crystal	symmetry	system	theory	calculated minimum direct band gap [eV]	measured
In2Sc3N5	C2/m	-	HSE06 hybrid DFT	2.496	-
4H-SiC	P63mc	-0.5% biaxial strain in the (11-20) plane	DD-r2SCANH	4.684	unstrained SiC (3C, F-43m): smallest direct gap 6.0 eV (298 K)